Calculated properties

AgSe6Cl2 (P-1)
functional: r2SCAN+rVV10
energy above the ground-state hull: 29 meV/atom
atomization energy per atom: 2.64 eV per atom
Fermi-level density of states: 0.10 per eV per atom
bare Sommerfeld coefficient: 2.16 mJ/(mol K²)
density ρ: 4.76 g/cm^3

Mg3CuIn (C2/m)
functional: r2SCAN
energy above the ground-state hull: 52 meV/atom
atomization energy per atom: 2.36 eV per atom
Fermi-level density of states: 0.31 per eV per atom
bare Sommerfeld coefficient: 3.70 mJ/(mol K²)
density ρ: 4.12 g/cm^3

V6CrGa (Amm2)
functional: r2SCAN
energy above the ground-state hull: 69 meV/atom
atomization energy per atom: 4.37 eV per atom
Fermi-level density of states: 1.10 per eV per atom
bare Sommerfeld coefficient: 20.80 mJ/(mol K²)
density ρ: 6.74 g/cm^3

GdPtAl (Pnma)
functional: r2SCAN
energy above the ground-state hull: 0.0 meV/atom
atomization energy per atom: 5.61 eV per atom
Fermi-level density of states: 0.46 per eV per atom
bare Sommerfeld coefficient: 3.27 mJ/(mol K²)
density ρ: 10.51 g/cm^3
formation enthalpy with spin-orbit coupling: -1.177 eV per atom

InSn (P4/mmm)
functional: r2SCAN
energy above the ground-state hull: 121 meV/atom
atomization energy per atom: 2.71 eV per atom
Fermi-level density of states: 0.50 per eV per atom
bare Sommerfeld coefficient: 2.36 mJ/(mol K²)
density ρ: 7.17 g/cm^3
formation enthalpy with spin-orbit coupling: 0.124 eV per atom

Nb2Co2In (Cmmm)
functional: r2SCAN
energy above the ground-state hull: 81 meV/atom
atomization energy per atom: 4.99 eV per atom
Fermi-level density of states: 0.58 per eV per atom
bare Sommerfeld coefficient: 6.80 mJ/(mol K²)
density ρ: 8.66 g/cm^3

Ca3Ag2Au2 (Cmmm)
functional: r2SCAN
energy above the ground-state hull: 96 meV/atom
atomization energy per atom: 3.20 eV per atom
Fermi-level density of states: 0.45 per eV per atom
bare Sommerfeld coefficient: 7.35 mJ/(mol K²)
density ρ: 7.09 g/cm^3
formation enthalpy with spin-orbit coupling: -0.514 eV per atom

Pd4Au5 (I4/mmm)
functional: r2SCAN
energy above the ground-state hull: 10 meV/atom
atomization energy per atom: 3.82 eV per atom
Fermi-level density of states: 0.41 per eV per atom
bare Sommerfeld coefficient: 8.73 mJ/(mol K²)
density ρ: 15.96 g/cm^3
formation enthalpy with spin-orbit coupling: -0.110 eV per atom